Computed values

monoclinic Hg2SO4 in P2/c, no. 13
functional: r²SCAN+rVV10
bulk elastic modulus: 49 GPa

monoclinic InGa2As3 in Cc, no. 9
functional: r²SCAN+rVV10
vib. free energy (50 K): 31 meV per atom
vib. free energy (100 K): 27 meV per atom
vib. free energy (200 K): 7 meV per atom
vib. free energy (298 K): -24 meV per atom
vib. free energy (600 K): -160 meV per atom
vib. free energy (1000 K): -400 meV per atom

monoclinic Li2AlPt3Pd6 in C2/m, no. 12
functional: r²SCAN+SOC
formation enthalpy: -0.4 eV atom⁻¹

tetragonal WO3 in P-42_1m, no. 113, S atom occupying an O lattice site, 4e position (0.24, 0.74, 0.51), grown under conditions most conducive to this defect
functional: r²SCAN with HSE06 band edges
remark: further charges may be stable; The perfect crystal gains by a distortion that a defect or a carrier set off in another calculation, so it is probably unstable at 0 K, and these numbers are for the undistorted form
formation energy E_f of the defect with charge +4 for a Fermi level at the top of the valence band: -6.65 eV
formation energy E_f of the defect with charge +2 for a Fermi level at the top of the valence band: -2.20 eV
formation energy E_f of the defect with charge +1 for a Fermi level at the top of the valence band: -0.36 eV
formation energy E_f of the defect with charge 0 for a Fermi level at the top of the valence band: 1.53 eV

MnC2N2S2 in C2/m, spins 120° spiral
functional: rev-vdW-DF2
net spin moment: 0.0 Bohr magnetons per atom

orthorhombic LaYCu2Ga6 in Amm2, no. 38
functional: mBEEF
remark: doubtful: it includes the strain energy of another functional's geometry
formation enthalpy: -0.6 eV atom⁻¹

orthorhombic Na2ZnGe in Cmcm, no. 63
functional: r²SCAN
bulk elastic modulus: 26 GPa

tetragonal ordered ZrIn0.5Al0.5 in P4/mmm, no. 123, -1% biaxial strain parallel to (100)
functional: PET-MAD-S 1.6 (machine-learned potential)
lowest zone-center optical phonon frequency (negative if imaginary): 103.9 cm^-1

monoclinic Rb4(O2)2Cl in P2/m, no. 10
functional: r²SCAN+rVV10
E_above_hull: 92 meV per atom
cohesive energy of the solid: 3.06 eV atom⁻¹
mass density: 3.08 g/cc

orthorhombic SrCaRhAgN in Pmmm, no. 47
functional: LDA
average DOS within approximately ±0.4 eV of the Fermi level: 0.367 states/eV per atom
Voigt–Reuss–Hill shear modulus: 44.52 GPa
Hill Young's modulus EH: 114.7 GPa
ΔH_mix relative to Ca2RhAgN (P4/mmm) and Sr2RhAgN (P4/mmm): 16.79 meV per atom
VRH Poisson's ratio: 0.288
polycrystalline longitudinal elastic wave velocity vl: 4.966 km/s

tetragonal Fe5Ni4 in I4/mmm, no. 139
functional: r²SCAN
formation enthalpy: 0.0 eV atom⁻¹

cubic UNi4Sn in F-43m, no. 216, Sn-119 Moessbauer spectrometry
functional: r²SCAN
Sn isomer shift relative to CaSnO3 or SnO2: 1.72 mm/s
Sn quadrupole splitting: -0.11 mm/s
principal EFG component Vzz at the Sn site: 1.28 ×10²¹ V/m²
EFG asymmetry parameter η at the Sn site: 0.00